- Pt2Ir3Al5 in P4/mmm, no. 123: MACE-MPA-0 (machine-learned potential) cell volume V 141.4 Å³, number of atoms in the cell 10
- wurtzite BeSe in P63mc: DFT-r2SCAN cell volume V 69.09 Å³, number of formula units Z 2
- rock-salt InTe: PET-OMAD-S (machine-learned potential) cell volume V 232.3 Å³, number of formula units Z 4
- Sr5Bi2Te2S6 in P-3m1, no. 164: r²SCAN+rVV10 cell volume V 433.2 Å³, number of formula units Z 1
- ScBeP in P63/mmc: DFT-r2SCAN cell volume V (6 atoms) 82.20 Å³, volume per atom 13.70 Å³
- wurtzite AlN: DFT-PBEsol cell volume V (Z = 2) 41.84 Å³
- Pt7Pd2 in P-62m, no. 189: PET-OMat-S (machine-learned potential) cell volume V 141.1 Å³, number of atoms in the cell 9
- In3MoO7 in P21, no. 4: r²SCAN+U cell volume V 266.9 Å³, number of formula units Z 2, volume per atom 12.13 Å³